Th2N2Te (P-3m1) / r²SCAN / M_tot 0.00 μB per formula unit
Hg2PoS (No. 216) / r²SCAN+rVV10 / M_tot 0.00 μB per formula unit